Simulation summary

Crystal  Space group  Case  observed  Functional  Remark  γ_surf [J/m²]
Rh3ZrB  Pm-3m  (111) facet  -  r2SCAN+rVV10  -  2.6
Ti5WC6  C2/m  (100) facet, 12.8 Å slab  -  DFT (r2SCAN)  -  1.8
ordered GaP0.8As0.2  R3m  (11-20) facet, 5.9 Å slab  -  DFT (PBE)  -  0.7
diamond cubic Si  Fd-3m  (100) facet  surface energy = 1.36 J/m² (diamond, single crystal, (100) face)  DFT (r2SCAN)  -  1.5
IrCoTa4  I422  (110) facet, non-spin-polarized  -  DFT (r2SCAN)  -  2.9
NiPtCo  P3m1  (11-20) facet, 5.3 Å slab  -  DFT (PBE)  -  2.0
Sn2Cu2ScK  R-3m  (0001) facet  -  DFT (r2SCAN)  -  0.4
Cu2PrSi2  I4/mmm  (101) facet  -  DFT (r2SCAN)  -  1.6
C40 TaSi2  P6222  (0001) surface, 4.4 Å film  -  DFT (PBE)  -  2.1
AuCu  C2/m  (010) facet, 5.5 Å slab  -  EAM (force field)  -  1.4
Li2SiO3  Cmc2_1  (110) facet, 4.7 Å slab  -  PET-MAD-S 1.6 (machine-learned potential)  -  1.1
TiPdGe  P-62m  (10-10) surface, 9.5 Å film  -  DFT (PBE)  doubtful: it includes the strain energy of another functional's geometry  1.7
ordered Ga0.5Al0.5N  P3m1  (11-20) facet, 7.9 Å slab  -  DFT-LDA  doubtful: it includes the strain energy of another functional's geometry  2.3
AlCo  Pmmn  (100) facet, 6.7 Å slab  -  MACE-MPA-0 (machine-learned potential)  -  1.8
ZnNi2Mg3La3  P-62m  (0001) facet, non-spin-polarized  -  DFT (r2SCAN)  -  1.0
ThPd2Al3  P6/mmm  (10-10) surface  -  r2SCAN+rVV10  -  1.8